Computed values

formula & space group & functional & unit cell volume [Å³] & number of formula units Z \\
\hline
SiBr$_2$Cl & #12 & LDA & 425.2 & 4 \\